DFT results

formula & space group & case & method & remark & result \\
\hline
monoclinic Sr2PuRuO6 & P2_1/c & - & r2SCAN+U & - & site moments (Pu) 3.49 μB; site moments (Ru) -1.13 μB \\
trigonal ZrSeS & P3m1 & - & r2SCAN+rVV10 and r2SCAN & - & largest shear thickness coupling k2 0.4 %; largest clamped film e31f 0.31 C/m²; largest harvesting figure 0.26 GPa \\
Mn2Ti3Sn(PO4)6 & R3 & (0001) surface & r²SCAN & - & surface energy 0.7 J/m2 \\
monoclinic Sn3Se2S2 & C2/m & - & GW (G0W0@r2SCAN) & - & calculated band gap 1.2 eV \\
orthorhombic Li2CdSnS4 & Pmn2_1 & - & r²SCAN & - & field gradient Vzz (Sn) -0.47 ×10²¹ V/m²; field gradient's asymmetry (Sn) 0.61 \\
orthorhombic Nd4O4Se3 & Amm2 & - & r²SCAN & - & strongest infrared line 336 cm-1; strongest infrared line's intensity 2299 km/mol; total infrared intensity 8020 km/mol; highest polar longitudinal frequency 524 cm-1 \\
SrZn11 & I41/amd & (110) surface, ending in SrZn over 2 Zn and, on the other side, ending in 2 Zn over 2 Zn and 2 Zn & r²SCAN & - & mean surface energy 1.09 J/m²; mean tensile surface stress averaged over directions 1.0 N/m \\
(101) tetragonal Sc2MgPd4Al surface & P4/mmm & outermost layer 2 Pd, subsurface MgAl & r²SCAN & - & work function 4.2 eV \\
CsBe4P3 & P4/mmm & - & GGA-PBEsol & doubtful & mean electronic relative permittivity 8.675; long-wavelength refractive index (mean over directions) 2.945 \\
monoclinic Ni4BP & C2/c & - & r²SCAN & - & interband ε2 (0.5 eV) 62; interband ε2 (0.75 eV) 35; interband ε2 (1 eV) 25; interband ε2 (1.25 eV) 25; interband ε2 (1.5 eV) 22; interband ε2 (2 eV) 18 \\
monoclinic ordered Cd0.25Hg0.25Zn0.5Se0.125S0.875 & Pm & sheared by +4.5% between the [010] and [001] axes & GGA-PBEsol & - & mean electron effective mass 0.09 m_e \\
monoclinic Pd8Te2Se & C2/m & - & r²SCAN & - & interband ε2 (3 eV) 12; interband ε2 (5 eV) 5.0 \\
monoclinic Na3NpI7 & Cm & - & r2SCAN+rVV10 & - & sizes of spin moments (with spin-orbit coupling, Np) 3.01 μB \\
monoclinic CrVS4 & C2 & - & r2SCAN+rVV10 & - & magnetisation 0.31 T \\
tetragonal Y2Hf2O5Se2 & I4/mmm & H_i, in the growth environment that most promotes this defect & r2SCAN with HSE06 band edges & - & formation energy with Fermi level at valence band top (charge +1) 0.78 eV; formation energy with Fermi level at valence band top (charge -1) 2.96 eV \\
orthorhombic CrSeI & Cmcm & - & r2SCAN+rVV10 shifted to the HSE06 gap & - & calculated onset above band gap 0.17 eV; onset of direct absorption at 10 per μm 1.20 eV; direct absorption at 589 nm 6.6 per μm; efficiency of an ideal solar cell 0.5 μm thick by direct absorption 25.8 % \\